Task: estimate the harmonic phonons in HSE06 (as a correction to r²SCAN's) result for AlVO$_{4}$ [C222$_{1}$, orthorhombic] (element: V).
Answer: lowest zone-center optical phonon frequency (HSE06, imaginary shown as negative) 20 cm-1, maximum HSE06 phonon frequency at Γ (no NAC) 1103 cm-1, lowest phonon frequency at cell-doubling wavevectors (HSE06, negative if imaginary) 13 cm-1, minimum phonon frequency ω$_{min}$ from the HSE06 hybrid functional (negative if imaginary, otherwise 0) 0 cm-1, upper limit of the phonon spectrum calculated with HSE06 1104 cm-1 and ⟨ω$_{ph}$⟩ (HSE06) 452 cm-1